Simulation summary

Task: estimate the r2SCAN meta-GGA result for AgCuVO4 [I-4] (at 300 K).
Answer: phonon frequency below which 50% of the heat is carried for a grain size of 100 nm 72 cm⁻¹ and phonon frequency below which 90% of the heat is carried for a grain size of 100 nm 236 cm⁻¹

Task: estimate the r2SCAN meta-GGA result for zinc metasilicate ilmenite (temperature: 600 K).
Answer: phonon frequency below which 50% of the heat is carried for a grain size of 100 nm 112 cm⁻¹ and phonon frequency below which 90% of the heat is carried for a grain size of 100 nm 529 cm⁻¹

Task: estimate the r2SCAN meta-GGA result for TiV2Se4 [C2/m] (at 300 K).
Answer: phonon frequency below which 50% of the heat is carried for a grain size of 100 nm 73 cm⁻¹ and phonon frequency below which 90% of the heat is carried for a grain size of 100 nm 153 cm⁻¹

Q: What does r2SCAN+U give for Mn2VO6 [P42/mnm] (at 300 K)?
A: The phonon frequency below which 50% of the heat is carried for a grain size of 100 nm is 167 cm⁻¹ and the phonon frequency below which 90% of the heat is carried for a grain size of 100 nm is 331 cm⁻¹.

Q: What does r2SCAN meta-GGA give for Y2RuO6 [P21/c, No. 14] (temperature: 300 K)?
A: The phonon frequency below which 50% of the heat is carried for a grain size of 100 nm is 60 cm⁻¹ and the phonon frequency below which 90% of the heat is carried for a grain size of 100 nm is 209 cm⁻¹.

Task: estimate the r2SCAN+U result for Y2NiRhO6 [P21/c] (at 300 K).
Answer: phonon frequency below which 50% of the heat is carried for a grain size of 100 nm 82 cm⁻¹ and phonon frequency below which 90% of the heat is carried for a grain size of 100 nm 239 cm⁻¹

Task: estimate the r2SCAN+U result for ZnNiPtO4 [Imma, No. 74] (temperature: 600 K).
Answer: phonon frequency below which 50% of the heat is carried for a grain size of 100 nm 81 cm⁻¹ and phonon frequency below which 90% of the heat is carried for a grain size of 100 nm 202 cm⁻¹

Q: What does r2SCAN meta-GGA give for GdCuS2 [P21/c, No. 14] (temperature: 300 K)?
A: The phonon frequency below which 50% of the heat is carried for a grain size of 100 nm is 44 cm⁻¹ and the phonon frequency below which 90% of the heat is carried for a grain size of 100 nm is 127 cm⁻¹.

Q: What does r2SCAN meta-GGA give for HfRhBi [F-43m] (at 300 K)?
A: The phonon frequency below which 50% of the heat is carried for a grain size of 100 nm is 74 cm⁻¹ and the phonon frequency below which 90% of the heat is carried for a grain size of 100 nm is 130 cm⁻¹.

Q: What does r2SCAN+rVV10 give for Ba2MgSnS5 [Cmc21, No. 36] (temperature: 300 K)?
A: The phonon frequency below which 50% of the heat is carried for a grain size of 100 nm is 51 cm⁻¹ and the phonon frequency below which 90% of the heat is carried for a grain size of 100 nm is 165 cm⁻¹.

Q: What does r2SCAN meta-GGA give for Sr3IrO6 [R-3, No. 148] (temperature: 300 K)?
A: The phonon frequency below which 50% of the heat is carried for a grain size of 100 nm is 56 cm⁻¹ and the phonon frequency below which 90% of the heat is carried for a grain size of 100 nm is 142 cm⁻¹.

Task: estimate the r2SCAN meta-GGA result for SrScAsH2 [Cmcm, No. 63] (temperature: 300 K).
Answer: phonon frequency below which 50% of the heat is carried for a grain size of 100 nm 102 cm⁻¹ and phonon frequency below which 90% of the heat is carried for a grain size of 100 nm 187 cm⁻¹